Simulation summary

Task: estimate the r2SCAN+DMFT at 600 K with a fixed double counting result for Ti4C2O [C2/m].
Answer: magnetic-ion character at the poorer band edge in DMFT, set to 0 if gapless or if a wide band determines the gap 0.00 %

Task: estimate the PBEsol+DMFT at 600 K with U = 8.1 eV result for BaCoO₂ [P3₁21, no. 152] (u: 8.1, double counting: following, bands: pbesol, kelvin: 600).
Answer: magnetic-ion character at the poorer band edge in DMFT, set to 0 if gapless or if a wide band determines the gap 0.00 %

Q: What does r2SCAN+DMFT at 600 K with a fixed double counting give for BaCr₂As₂ [I4/mmm, no. 139] (double counting: fixed, bands: r2scan, kelvin: 600)?
A: The magnetic-ion character at the poorer band edge in DMFT, set to 0 if gapless or if a wide band determines the gap is 0.00 %.

Task: estimate the r2SCAN+DMFT at 600 K with U = 9 eV result for CaVO₂ [R3̄m, no. 166] (u: 9.0, double counting: following, bands: r2scan, kelvin: 600).
Answer: magnetic-ion character at the poorer band edge in DMFT, set to 0 if gapless or if a wide band determines the gap 51 %

Task: estimate the PBEsol+DMFT at 600 K with a fixed double counting result for Mn4Co3 [R-3].
Answer: magnetic-ion character at the poorer band edge in DMFT, set to 0 if gapless or if a wide band determines the gap 0.00 %

Q: What does r2SCAN+DMFT at 600 K with a fixed double counting give for Ti₂AsTe₂ [R3̄m, no. 166]?
A: The magnetic-ion character at the poorer band edge in DMFT, set to 0 if gapless or if a wide band determines the gap is 0.00 %.

Q: What does PBEsol+DMFT at 600 K with a fixed double counting give for Mn₅Ga₆ [C2/m, no. 12]?
A: The magnetic-ion character at the poorer band edge in DMFT, set to 0 if gapless or if a wide band determines the gap is 0.00 % and the mean long-time local moment on manganese in dynamical mean-field theory is 2.88 μ_B.

Task: estimate the r2SCAN+DMFT at 600 K result for BiOsO4 [Cmcm] (double counting: following, kelvin: 600).
Answer: magnetic-ion character at the poorer band edge in DMFT, set to 0 if gapless or if a wide band determines the gap 0.00 %